- fluorite CaF₂(111) deposited on trigonal ZrSe₂(0001), fit 2: r2SCAN+rVV10 work of separation per unit area 0.221 J m⁻², smallest cross-interface atomic separation 2.94 Å, interface dipole potential -0.0861 eV
- Cr₄ZnSe₈ [F4̄3m]: DFT-r2SCAN G 28.5 GPa, Young's modulus E 73.4 GPa, lateral contraction ratio ν 0.29, density 5.45 g/cm³, B 57.2 GPa, A^U 0.18
- Ti₄CAs₂N [P3̄m1]: mBEEF formation energy from the elements -1.17 eV per atom
- α-CoNaO₂: DFT-r2SCAN mean atomic volume 9.3 A^3/atom
- Sc4MgAg [P4/mmm]: DFT-r2SCAN bulk resistivity times mean free path along the axis where the product is largest 26.5 ×10⁻¹⁶ Ω m², degree of transport spin polarisation -31 %
- B4PAsSb2 [Pmm2]: DFT-HSE06 first-shell P bond distance (max.) 2.050 Å
- InSr₂TeO₆ [P2₁/c]: DFT-r2SCAN absorption cross section per particle volume (C_abs/V) for a small sphere immersed in water, 400 to 700 nm 8.0 μm²/μm³, absorption cross section per particle volume (C_abs/V) for a small sphere immersed in water, 700 to 1350 nm 13 μm²/μm³
- CaReO4 [Pbcn]: DFT-r2SCAN rhenium site moment 0.39 Bohr magnetons